zinc blende silicon carbide by MS2 → volume of the conventional unit cell (Z = 4) 83.10 Å³
Ti<sub>2</sub>ZnGe (space group I4/mmm) by LDA → unit cell volume 115.1 Å³, number of formula units Z 2, volume per atom 14.39 Å³
Sr<sub>2</sub>AuSb (space group I4/mmm) by PBEsol → unit-cell volume (Z = 2) 234.8 Å³, volume per atom 29.35 Å³
O3-NaScO<sub>2</sub> by r²SCAN → unit cell volume (hexagonal axes) 139.7 Å³, number of atoms in the cell 12, volume per atom 11.64 Å³
Lu<sub>3</sub>InO (space group Pm-3m) by r²SCAN → volume of the conventional unit cell (5 atoms) 99.70 Å³
scandium oxychloride (space group Pmmn) by HSE06+D3 → unit cell volume 113.7 Å³, number of atoms in the cell 6
molybdenum phosphide (space group P6<sub>3</sub>/mmc) by PBE → volume of the conventional unit cell 116.3 Å³, number of atoms in the cell 8
NbSnPtSe<sub>6</sub> (space group R3) by rVV10 → cell volume V (hexagonal axes) 680.8 Å³, number of atoms in the cell 27
magnesium oxide by r²SCAN → unit cell volume (8 atoms) 73.77 Å³
Pt3CoSi4 (space group P21/m) by SevenNet-0 (machine-learned potential) → cell volume 232.8 Å³, number of atoms in the cell 16, volume per atom 14.55 Å³
Sr<sub>2</sub>Pd<sub>2</sub>Zn<sub>15</sub> (space group R-3m) by r²SCAN → volume of the conventional unit cell (hexagonal axes) 938.2 Å³, number of formula units Z 3
YZn3 (space group Pnma) by r2SCAN+rVV10 → volume of the unit cell (Z = 4) 284.5 Å³
CaCdOTe (space group P6<sub>3</sub>mc) by MACE-MPA-0+D3(BJ) (machine-learned potential) → unit cell volume (Z = 2) 185.6 Å³, volume per atom 23.20 Å³
α-quartz silica by BKS (force field) → unit cell volume 114.5 Å³, number of atoms in the cell 9
In<sub>2</sub>Al<sub>2</sub>As<sub>3</sub>Sb (space group R3m) by SG4 → volume of the conventional unit cell (hexagonal axes) 642.6 Å³, number of formula units Z 3
YPaPt4 (space group I4mm) by r²SCAN → volume of the unit cell (12 atoms) 233.8 Å³